compound, space group, theory, remark, result
Li3Fe2(PO4)2F2, "P-1, No. 2", r2SCAN+U shifted to the HSE06 gap, -, calculated absorption edge offset above Eg 0.87 eV; threshold energy for direct absorption of 10 per micrometer 2.58 eV; α_dir(589 nm) 0.20 per μm; maximum theoretical PV efficiency for a 0.5-micrometer-thick absorber (direct absorption only) 7.3 %
C13H10N4O, P-1, r2SCAN+rVV10 shifted to the HSE06 gap, -, calculated absorption edge offset above Eg 0.07 eV; threshold energy for direct absorption of 10 per micrometer 3.10 eV; α_dir(589 nm) 0.00 per μm; maximum theoretical PV efficiency for a 0.5-micrometer-thick absorber (direct absorption only) 4.0 %
Rb2PbThSe4, "P2/m, No. 10", r2SCAN+rVV10 shifted to the HSE06 gap, -, calculated absorption edge offset above Eg 0.87 eV; threshold energy for direct absorption of 10 per micrometer 3.35 eV; α_dir(589 nm) 0.00 per μm; maximum theoretical PV efficiency for a 0.5-micrometer-thick absorber (direct absorption only) 3.9 %
Li2Ni3GaO8, "C2/m, No. 12", r2SCAN+U shifted to the HSE06 gap, -, calculated absorption edge offset above Eg 0.59 eV; threshold energy for direct absorption of 10 per micrometer 3.49 eV; α_dir(589 nm) 0.00 per μm; maximum theoretical PV efficiency for a 0.5-micrometer-thick absorber (direct absorption only) 10.8 %
CaAg(SeO3)2, "C2/c, No. 15", r2SCAN shifted to the HSE06 gap, -, calculated absorption edge offset above Eg 0.04 eV; threshold energy for direct absorption of 10 per micrometer 2.25 eV; α_dir(589 nm) 0.00 per μm; maximum theoretical PV efficiency for a 0.5-micrometer-thick absorber (direct absorption only) 10.4 %
K3Bi2PuTe6, "C2/m, No. 12", r2SCAN+rVV10 shifted to the HSE06 gap, -, calculated absorption edge offset above Eg 0.47 eV; threshold energy for direct absorption of 10 per micrometer 3.30 eV; α_dir(589 nm) 0.00 per μm; maximum theoretical PV efficiency for a 0.5-micrometer-thick absorber (direct absorption only) 6.4 %
TlMnIn2O6, "P1, No. 1", r2SCAN+U shifted to the HSE06 gap, -, calculated absorption edge offset above Eg 0.86 eV; threshold energy for direct absorption of 10 per micrometer 2.59 eV; α_dir(589 nm) 0.45 per μm; maximum theoretical PV efficiency for a 0.5-micrometer-thick absorber (direct absorption only) 14.2 %
C16H10AuN6NaS6, P21/c, r2SCAN+rVV10 shifted to the HSE06 gap, -, calculated absorption edge offset above Eg 0.03 eV; threshold energy for direct absorption of 10 per micrometer 2.30 eV; α_dir(589 nm) 0.00 per μm; maximum theoretical PV efficiency for a 0.5-micrometer-thick absorber (direct absorption only) 18.1 %
NaLi2Cu2O4, C2/m, r2SCAN shifted to the HSE06 gap, -, calculated absorption edge offset above Eg 0.22 eV; threshold energy for direct absorption of 10 per micrometer 2.06 eV; maximum theoretical PV efficiency for a 0.5-micrometer-thick absorber (direct absorption only) 19.8 %
Rb2PbCeS4, "P2/m, No. 10", r2SCAN+rVV10 shifted to the HSE06 gap, -, calculated absorption edge offset above Eg 0.37 eV; threshold energy for direct absorption of 10 per micrometer 2.65 eV; α_dir(589 nm) 8.8 per μm; maximum theoretical PV efficiency for a 0.5-micrometer-thick absorber (direct absorption only) 22.4 %
Na3Tm3TeSe8, "R-3m, No. 166", r2SCAN+rVV10 shifted to the HSE06 gap, 4f levels left out, calculated absorption edge offset above Eg 0.22 eV; threshold energy for direct absorption of 10 per micrometer 2.37 eV; α_dir(589 nm) 0.00 per μm; maximum theoretical PV efficiency for a 0.5-micrometer-thick absorber (direct absorption only) 16.3 %
Rb3NbPoSe3, "R3m, No. 160", r2SCAN shifted to the HSE06 gap+SOC, -, calculated absorption edge offset above Eg 0.00 eV; threshold energy for direct absorption of 10 per micrometer 2.46 eV; α_dir(589 nm) 2.5 per μm; maximum theoretical PV efficiency for a 0.5-micrometer-thick absorber (direct absorption only) 21.5 %
ZrNAt, "Pmmn, No. 59", r2SCAN shifted to the HSE06 gap+SOC, -, calculated absorption edge offset above Eg 1.30 eV; threshold energy for direct absorption of 10 per micrometer 2.90 eV; α_dir(589 nm) 0.77 per μm; maximum theoretical PV efficiency for a 0.5-micrometer-thick absorber (direct absorption only) 14.8 %
CsAgTe2, "C2/m, No. 12", r2SCAN+rVV10 shifted to the HSE06 gap, -, calculated absorption edge offset above Eg 0.17 eV; threshold energy for direct absorption of 10 per micrometer 1.62 eV; α_dir(589 nm) 15 per μm; maximum theoretical PV efficiency for a 0.5-micrometer-thick absorber (direct absorption only) 24.2 %
ErPN2, "P21/m, No. 11", r2SCAN shifted to the HSE06 gap, 4f levels left out, calculated absorption edge offset above Eg 0.22 eV; threshold energy for direct absorption of 10 per micrometer 4.17 eV; maximum theoretical PV efficiency for a 0.5-micrometer-thick absorber (direct absorption only) 21.6 %
AcCuAsH, "P3m1, No. 156", r2SCAN shifted to the HSE06 gap, -, calculated absorption edge offset above Eg 0.78 eV; threshold energy for direct absorption of 10 per micrometer 2.16 eV; α_dir(589 nm) 5.5 per μm; maximum theoretical PV efficiency for a 0.5-micrometer-thick absorber (direct absorption only) 12.1 %